{"formula": "Y2Co2Zn intermetallic", "sg": "No. 71", "xc": "r2SCAN", "total magnetic moment per formula unit [μ_B]": 2.09}
{"formula": "Rb2CuRhBr6", "sg": "I4/m", "xc": "r2SCAN+rVV10", "magnetic moment per formula unit [μB]": 0.00}
{"formula": "barium copper antimonide (BaCu2Sb2)", "sg": "No. 139", "xc": "r2SCAN", "total spin moment [μB/formula unit]": 0.00}
{"formula": "As1 Mn3 Ni3 P2", "sg": "No. 174", "xc": "PBEsol", "remark": "another spin order may be lower", "magnetic moment [μB/formula unit]": 6.83}
{"formula": "strontium titanium germanide (SrTiGe3)", "sg": "No. 194", "xc": "r2SCAN", "total spin moment per formula unit [μB]": 0.08}
{"formula": "KCrS2", "sg": "R-3m", "xc": "r2SCAN+rVV10", "remark": "the magnetic order is undecided", "magnetic moment per formula unit [μB]": 3.0}
{"formula": "barium zirconium ruthenium oxide (Ba2ZrRuO6)", "sg": "No. 225", "xc": "HSE06", "magnetic moment per formula unit [μB]": 2.0}
{"formula": "YMg4Zr4 intermetallic", "sg": "No. 139", "xc": "r2SCAN", "total magnetic moment [μB/formula unit]": 0.00}
{"formula": "C1 Si1 Sn1 Ti1", "sg": "No. 160", "xc": "r2SCAN+rVV10", "remark": "another spin order may be lower", "magnetic moment [μB/formula unit]": 0.50}
{"formula": "L21 MnCu2In", "xc": "OFR2", "net moment per formula unit [μB]": 3.91}
{"formula": "Ge1 Te3 W1", "sg": "No. 149", "xc": "r2SCAN+rVV10", "total magnetic moment [μB per formula unit]": 0.00}
{"formula": "nickel gallium silicide (Ni6GaSi)", "sg": "No. 123", "xc": "r2SCAN", "total spin moment [μB/formula unit]": 1.27}
{"formula": "cesium neodymium telluride (CsNdTe4)", "sg": "No. 125", "xc": "r2SCAN+rVV10", "remark": "4f moments left out", "magnetic moment [μB per formula unit]": 0.00}
{"formula": "palladium manganese oxide (PdMnO2)", "sg": "No. 166", "xc": "PBEsol", "remark": "another spin order may be lower", "net magnetic moment [μB per formula unit]": 2.11}
{"formula": "neodymium copper nickel oxide (NdCu3Ni4O12)", "sg": "No. 204", "xc": "r2SCAN", "remark": "4f moments left out", "total magnetic moment [μB per formula unit]": 4.0}
{"formula": "garnet-type Li3Nd3W2O12", "xc": "r2SCAN", "remark": "4f moments left out", "magnetic moment per formula unit [μB]": 0.00}
{"formula": "PtBr2F2", "sg": "P21/c", "xc": "rev-vdW-DF2", "magnetic moment [μB/formula unit]": 0.00}
{"formula": "Ag2FeF4", "sg": "P4122", "xc": "PBE+U", "remark": "another spin order may be lower", "total magnetic moment [μB per formula unit]": 4.00}
{"formula": "KI3 (potassium triiodide)", "sg": "No. 62", "xc": "r2SCAN", "net moment [μB/formula unit]": 0.00}
{"formula": "niobium vanadium telluride (Nb3VTe8)", "sg": "No. 187", "xc": "r2SCAN+rVV10", "remark": "the magnetic order is undecided", "net moment per formula unit [μB]": 3.67}
{"formula": "magnesium niobium sulfide (MgNb3S6)", "sg": "No. 193", "xc": "r2SCAN+rVV10", "magnetic moment [μB/formula unit]": 0.00}
{"formula": "Ca4 P2 Se1", "sg": "No. 62", "xc": "r2SCAN", "magnetic moment per formula unit [μB]": 0.00}
{"formula": "Dy2Rh2Sn intermetallic", "sg": "No. 127", "xc": "PBE", "remark": "4f moments left out", "net magnetic moment [μB per formula unit]": 0.00}
{"formula": "sodium calcium iridium hydride (NaCaIrH6)", "sg": "No. 216", "xc": "r2SCAN", "total magnetic moment per formula unit [μB]": 0.00}
{"formula": "P1 Po1 Th2", "sg": "No. 166", "xc": "r2SCAN+rVV10", "total magnetic moment per formula unit [μB]": 0.00}
{"formula": "KOsSi", "sg": "P4/nmm", "xc": "optB86b-vdW", "magnetic moment per formula unit [μB]": 0.00}
{"formula": "iron cobalt boride (FeCo2B4)", "sg": "No. 71", "xc": "r2SCAN", "remark": "another spin order may be lower", "total spin moment per formula unit [μB]": 2.61}
{"formula": "Mg3GaN", "sg": "Pm-3m", "xc": "PBEsol", "total magnetic moment [μB per formula unit]": 0.00}
{"formula": "L12-ordered NiPd3", "xc": "PBEsol", "remark": "doubtful", "net magnetic moment [μB/formula unit]": 1.35}
{"formula": "manganese cobalt boride (Mn2CoB2)", "sg": "No. 127", "xc": "r2SCAN+rVV10", "total spin moment [μB per formula unit]": 6.91}
{"formula": "Ba1 O8 P2 Sn1", "sg": "No. 12", "xc": "LDA", "magnetic moment [μB per formula unit]": 0.00}
{"formula": "uranium iron silicide (UFe2Si2)", "sg": "No. 139", "xc": "r2SCAN", "net moment [μB/formula unit]": 2.17}